Computed values

Compound & Space group & System & Theory & Remark & Result & measured \\
\hline
YCoW$_2$O$_8$ & P$\bar{1}$ & - & r²SCAN+U & the magnetic order is undecided & largest atomic moment 2.58 μB; magnetisation 0.17 T; lead of parallel spins over the best other order -1 meV per magnetic atom & - \\
Ti$_4$WRu$_5$ & P4/mmm & - & DFT-r2SCAN & - & absorption of a small sphere in water (400 to 700 nm) 6.6 μm²/μm³; absorption of a small sphere in water (700 to 1350 nm) 3.4 μm²/μm³ & - \\
BeMn$_3$O$_4$ & I$\bar{4}$2m & - & r²SCAN+U & - & magnetic moment 0.00 μB per atom & - \\
Sr$_3$Sc(BO$_3$)$_3$ & R$\bar{3}$ & - & DFT-r2SCAN & - & vibrational free energy (50 K) 88 meV/atom; vibrational free energy (100 K) 87 meV/atom; vibrational free energy (200 K) 78 meV/atom; vibrational free energy (298 K) 62 meV/atom; vibrational free energy (600 K) -18 meV/atom; vibrational free energy (1000 K) -175 meV/atom & - \\
VB2O5 & C2 & - & r²SCAN+U & - & shear modulus 44.9 GPa; Young's modulus 114 GPa & - \\
SrMg$_2$Y & P4/mmm & - & DFT-r2SCAN & - & resistivity times mean free path, ρλ (in the basal plane) 13.12 10⁻¹⁶ Ω m²; resistivity times mean free path, ρλ (along c) 27.19 10⁻¹⁶ Ω m² & - \\
Sr$_5$Ge$_3$ & I4/mcm & - & DFT-r2SCAN & has imaginary modes & most imaginary phonon frequency -8 cm-1 & - \\
KAs$_4$O$_6$I & P6/mmm & electron carriers & r²SCAN+SOC & - & highest power factor over relaxation time (300 K) 9.8 ×10¹⁰ W/(m K² s); highest power factor over relaxation time (600 K) 30 ×10¹⁰ W/(m K² s); highest power factor over relaxation time (900 K) 52 ×10¹⁰ W/(m K² s) & - \\
rocksalt mercury(II) telluride & - & - & r²SCAN+rVV10 & - & theoretical band gap with spin-orbit coupling 0.00 eV & HgTe (F-43m): band gap 0.0 eV (300 K) \\
Ac2H4Te & R-3m & - & DFT-r2SCAN & - & mean Bader basin volume (Ac) 24.4 Å³; mean Bader basin volume (H) 10.7 Å³; mean Bader basin volume (Te) 40.5 Å³ & - \\
SrMnS$_2$ & P2$_1$/c & - & DFT-r2SCAN & - & elastic constant (C44) 23.5 GPa; elastic constant (C55) 38.1 GPa; elastic constant (C66) 3.4 GPa; elastic constant (C15) -6.7 GPa; elastic constant (C25) 5.2 GPa; elastic constant (C35) 0.3 GPa & - \\
Li$_8$TaNb$_7$O$_{24}$ & R3 & - & DFT-r2SCAN & - & formation energy -2.81 eV per atom & - \\
NbW$_2$MoB$_4$ & Amm2 & - & DFT-r2SCAN & - & electrons per atom (filled shells, Nb 4d) 4.2; band centre from the Fermi level (filled shells, Nb 4d) -3.90 eV; electrons per atom (filled shells, W 5d) 4.9; band centre from the Fermi level (filled shells, W 5d) -3.99 eV; electrons per atom (filled shells, Mo 4d) 5.2; band centre from the Fermi level (filled shells, Mo 4d) -3.81 eV & - \\
Tl$_2$MnSnF$_6$ & R$\bar{3}$ & - & r²SCAN+U & - & largest spin moment within a sphere 4.25 μB & - \\
Pb4FeSb6S14 & P21/c & - & DFT-r2SCAN & - & electrons per atom (filled shells, Pb 6s) 2.0; band centre from the valence band top (filled shells, Pb 6s) -7.82 eV; electrons per atom (filled shells, Pb 6p) 1.5; electrons per atom (filled shells, Fe 3d) 6.3; band centre from the valence band top (filled shells, Fe 3d) -2.99 eV; electrons per atom (filled shells, Sb 5s) 1.8 & - \\
Sr4GeTeI2 & P2/m & -3% uniaxial strain along [100] & r²SCAN-L & - & theoretical band gap 0.36 eV & - \\
LiNbO3-type zinc tin trioxide & - & point defect Va$_{\mathrm{O}}$ & r²SCAN with HSE06 band edges & - & unpaired electrons (charge +2) 0.00; unpaired electrons (charge +1) 1; unpaired electrons (charge 0) 0.00 & - \\
CdGePSb & I212121 & - & DFT-r2SCAN & doubtful: the gap is so narrow that the bands may be inverted & hole mass (harmonic mean over directions) 0.058 m_e & - \\
LuCoH3 & Cmcm & - & DFT-r2SCAN & - & hole mass (along a) 1.3 m_e; hole mass (along c) 2.3 m_e; hole mass (along b) 3.0 m_e & - \\
ClO$_3$F & R3m & - & BSE on r²SCAN & - & linear dichroism of the F K edge 11.22 Mb; depth of the F K edge's first peak under the conduction band by the Bethe-Salpeter equation 6.9 eV & - \\
Ti$_3$VSe$_6$ & R$\bar{3}$ & - & r²SCAN with spin-orbit coupling in second variation & - & orbital moment of the most magnetic atom in r2SCAN -0.013 μB & - \\
Lu$_3$B$_5$O$_{12}$ & Pmna & point defect Be$_{\mathrm{B}}$, site multiplicity 8, Wyckoff letter i, coordinates 0.2, 0.47, 0.85 & r²SCAN with HSE06 band edges & further charges may be stable & emission width at 300 K (electron capture at charge 0) 0.80 eV & - \\
HoWB$_4$ & Pbam & temperature: 300 K & DFT-r2SCAN & - & lattice thermal conductivity 39 W/(m K); isotopically pure lattice thermal conductivity 41 W/(m K); lattice thermal conductivity in 100 nm grains 13 W/(m K); lattice thermal diffusivity 15 mm²/s; isochoric heat capacity 2.60 MJ/(m³ K); heat capacity weighted anharmonic linewidth percent of frequency 0.34 & - \\
orthorhombic BeSiN2 & Pna21 & at 300 K & DFT-r2SCAN & - & lattice thermal conductivity (a) 150 W/(m K); lattice thermal conductivity (b) 140 W/(m K); lattice thermal conductivity (c) 150 W/(m K) & - \\